grattarolaite (Fe3O7P) by r2SCAN+U -> unit cell volume (hexagonal axes, Z = 3) 383.8 Å³
AgAu5 (P2/m) by EAM (force field) -> unit cell volume 101.3 Å³, number of formula units Z 1
V2PdAsTe (P2_1/m) by SG4 -> unit cell volume (Z = 2) 174.1 Å³
CuInS2 (R-3m) by HSE06 -> unit cell volume (hexagonal axes, Z = 3) 274.2 Å³
Al2Si2O7 (C2/c) by HSE06 -> unit cell volume (44 atoms) 464.2 Å³
SiBr2 (Cmcm) by r2SCAN+D4 -> unit cell volume (Z = 4) 402.2 Å³
AlIrLa (P-62m) by PBEsol -> unit cell volume (9 atoms) 183.0 Å³
B2 AlRu by PET-OMat-S (machine-learned potential) -> unit cell volume 27.14 Å³, number of formula units Z 1